Calculated properties

DFT-r2SCAN predicts that BaCu₂Al intermetallic (P6₃/mmc) has a daylight through a 10 nm film of 51 %, a width of hyperbolic range of 0.00 eV and a mean interband ε2 from 800 to 2500 nm of 19.

DFT-r2SCAN gives BaSr₄Nb₅O₁₅ (barium strontium niobium oxide) (P4/mmm) a daylight through a 10 nm film of 97 %, a width of hyperbolic range of 0.00 eV and a mean interband ε2 from 800 to 2500 nm of 0.24.

r2SCAN+rVV10 predicts that Ca3In5Br12 (P-62m) has a daylight through a 10 nm film of 91 %, a width of hyperbolic range of 0.00 eV and a mean interband ε2 from 800 to 2500 nm of 1.3.